First-principles data

With HSE, we obtain for K5Ti3F14 in P4/mnc a theoretical min. direct gap of 3.15 eV.

With r2SCAN+U, we obtain for Mn7(HPO4)4(PO4)2 in P-1 an average Bader volume of Mn of 10.5 Å3, an average Bader volume of H of 1.2 Å3, an average Bader volume of P of 2.8 Å3 and an average Bader volume of O of 14.8 Å3.

With MS-PBEl, we obtain for Pd5CdAs in P4/mmm (on the lattice of Pd5InAs) a density of electronic states g(E) within roughly 0.2 eV on either side of the Fermi level of 0.372 states/eV per atom.

With r²SCAN, we obtain for orthorhombic sodium tin oxide (Na4SnO4) in Cmcm a distance between the nearest tin and oxygen atoms of 1.96 angstrom and a distance between the nearest sodium and oxygen atoms of 2.24 angstrom.

Calculations on cubic AgBa4Sb3O12 in Im-3m (300 K) with r²SCAN yield a frequency below which phonons contribute 50% of κ_L of 77 cm^-1 and a frequency below which phonons contribute 90% of κ_L of 296 cm^-1.

With HSEsol, we obtain for triclinic AgC2S2O6F6 in P-1 a theoretical energy band gap of 0.0 eV.

With r2SCAN+U, we obtain for cubic barium manganese tin oxide (Ba4MnSn3O12) in Im-3m a (V_xx − V_yy)/V_zz at the Sn site of 0.00.

Calculations on monoclinic FeNF2 in C2/m with r2SCAN+U+rVV10 yield an electron effective mass parallel to the layers of 9.0 mₑ, an electron effective mass m_n* (density of states) of 13 mₑ, a N_c at 300 K of 1.2e+21 cm⁻³, a gap to the next-higher conduction band in the same spin channel of 0.00 eV, an energy separation to the opposite-spin conduction band minimum of 0.07 eV and a hole effective mass of 17 mₑ.

With PET-OMAD-S (machine-learned potential), we obtain for rhombohedral zirconium carbide (Zr5C) in R-3m a single-crystal elastic constant C44 of 6.64 GPa, a Poisson's ratio ν_H in the Hill approximation of 0.409, a speed of sound (longitudinal, polycrystalline) of 4.156 km/s, a polycrystalline shear wave velocity of 1.630 km/s and an elastic-constant Debye temperature T_D of 203.7 K.

With r2SCAN+rVV10, we obtain for a statistically disordered mixed crystal of (BixAu1−x)2Se3 (x = 0.861) in R-3m a mean nearest-neighbour Bi–Se distance of 2.97 angstrom and a mean nearest-neighbour Au–Se distance of 2.77 angstrom.

Calculations on monoclinic Cu2O4Se with HSE yield a high-frequency dielectric constant of 3.90, a refractive index (RI) of 1.97, an optical birefringence of 0.059, a reflectance R (hν < E_g) of 0.107 and an electronic polarizability volume of 10.3 Å³ per formula unit.

With r2SCAN+rVV10, we obtain for zirconium silicon selenide (001)/lutetium oxide (100) a smallest cross-interface atomic separation of 2.02 angstrom and an interface dipole barrier of 0.52 eV.

Calculations on Tm on Ta's site in Ta9VO25 in I-4 (site 8g at 0.12 0.68 1.0, in the growth that favours it most) with r2SCAN with HSE06 band edges yield a formation energy at the VBM for charge state +1 of 2.68 eV and a formation energy at the VBM for charge state -2 of 6.36 eV.

Calculations on Vac_N in cubic BN with HSE (remark: v_N can rearrange into a lower defect; shallow levels aren't counted) yield a most positive stable charge state of 3 e and a lowest stable net charge of -1 e.

Calculations on the 197Au Mössbauer resonance in cubic Mg-Ti-Pd-Au compound MgTiPdAu in F-43m with r²SCAN yield a quadrupolar splitting for Au of 0.00 mm/s.

With HSE, we obtain for tetragonal ordered SnCdS1.5Te0.5 in P4mm (remark: doubtful: it includes the strain energy of another functional's geometry) a formation enthalpy of -0.4 eV/atom.

Calculations on the (21-30) face of hexagonal magnesium manganese hydride (Mg3MnH7) in P63/mmc (top layer half a plane of H, then 2 H (out of Mg2H3), Mg2H (out of Mg2H3), half a plane of H and Mg2Mn2, from the bulk band edges) with HSE yield a surface ionization potential (IP) of 5.0 eV.

Calculations on CaLa2Zn in P4/mmm (+1.6% biaxial strain in the (100) plane) with GGA-PBEsol yield a lowest ω_opt(Γ) (< 0 if imaginary) of 73.39 cm^-1.

With a dielectric-dependent hybrid+SOC, we obtain for the LaInxLu1−xO3 (x = 0.75)–LaScxIn1−xO3 (x = 0.25) heterointerface, strained to LaSc0.25In0.75O3 (001) a band offset VBM(first layer) − VBM(second layer) of 0.155 eV, a theoretical E_g(first layer) of 5.181 eV and a theoretical E_g(second layer) of 5.433 eV.

Calculations on orthorhombic La2SiO4Se in Pbcm with HSE yield a high-frequency dielectric constant of 4.62, a refractive index (RI) of 2.15, an optical birefringence of 0.015, a reflectance R (hν < E_g) of 0.133 and an electronic polarizability volume of 17.0 Å³ per formula unit.

With r²SCAN, we obtain for tetragonal sodium lutetium tungsten oxide (Na5LuW4O16) in I41/a an effective mass of electrons of 4.10 mₑ.

Calculations on Cu6Si in R-3m with MN15-L yield a density of electronic states g(E) within roughly 0.2 eV on either side of the Fermi level of 0.268 states/eV per atom.

With r²SCAN, we obtain for orthorhombic Sc-Ir compound Sc6Ir5 in Immm a formation enthalpy of -1.0 eV/atom.

With r2SCAN+rVV10, we obtain for monoclinic zirconia(111)/strontium hydride (001) a work of separation W_sep of 1.27 J/m^2, a smallest cross-interface atomic separation of 2.05 angstrom and an interface dipole barrier of 2.18 eV.